First-principles data

DFT-PBEsol run on intermetallic MgZrIrCo (space group P-43m) (remark: doubtful) finished: energy relative to the F-43m order = 22.85 meV/atom